Simulation summary

Within DFT-r2SCAN, RbGdTiO₄ (P4̄2₁m) is found to have a cell volume of 401.0 Å³ and a number of formula units Z of 4. Within WC, NbS (niobium monosulfide) (P6̄m2) is found to have a cell volume of 30.44 Å³, a number of formula units Z of 1 and a volume per atom of 15.22 Å³. Mo2SiB2 (Cmcm) was studied in DFT-r2SCAN, where its cell volume (20 atoms) equals 227.8 Å³. CaZrN₂ (I4₁/amd) was studied in DFT-r2SCAN, where its cell volume equals 210.5 Å³, its number of formula units Z equals 4 and its volume per atom equals 13.16 Å³. AsAlNP (P222₁) was studied in DFT-r2SCAN, where its cell volume (Z = 2) equals 132.0 Å³. NaBiSe₂ (I4₁/amd) was studied in r2SCAN+rVV10, where its cell volume (Z = 4) equals 414.7 Å³. Within DFT-r2SCAN, PbGeAs2 (I-42d) is found to have a cell volume of 425.0 Å³ and a number of atoms in the cell of 16. CsZr3Te2 (P4/nmm) was studied in rev-vdW-DF2, where its cell volume (Z = 4) equals 776.4 Å³ and its volume per atom equals 32.35 Å³. KPdTlAs₂ (Cmcm) was studied in r2SCAN+rVV10, where its cell volume (Z = 4) equals 528.0 Å³ and its volume per atom equals 26.40 Å³. ZrBi (P4/nmm) was studied in PET-OMAD-S (machine-learned potential), where its cell volume (4 atoms) equals 97.45 Å³. Within DFT-r2SCAN, UHTe (P6̄m2) is found to have a cell volume of 63.42 Å³ and a number of atoms in the cell of 3. Within revPBE+D3, Eu₂W₃O₁₂ (europium(III) tungstate) (C2/c) (remark: D3 may have made this false) is found to have a cell volume (68 atoms) of 974.4 Å³.